{"compound": "HfMgO4Zn", "space_group": "Cm, no. 8", "method": "WC", "remark": "doubtful: it includes the strain energy of another functional's geometry", "formation energy per atom [eV atom⁻¹]": -2.8}
{"compound": "I-42d CdSiAs2(110) covered by Pm-3m CsPbF3(100)", "method": "r2SCAN+rVV10", "work per unit area to separate the interface into two free surfaces [J/m^2]": 0.50, "minimum distance across the interface d_min [angstrom]": 1.65, "dipole-induced potential shift at the interface [eV]": -1.69}
{"compound": "HfRhPdAl", "space_group": "F-43m", "method": "r²SCAN", "NN Hf–Pd separation [angstrom]": 2.74, "NN Hf–Rh separation [angstrom]": 2.74, "NN Rh–Al separation [angstrom]": 2.74}
{"compound": "AgBr12Mn5", "space_group": "C2/m, no. 12", "method": "r2SCAN+U+rVV10", "hole effective mass along a [m0]": 2.2, "hole effective mass along b [m0]": 4.5, "effective mass of holes along c* [m0]": 22}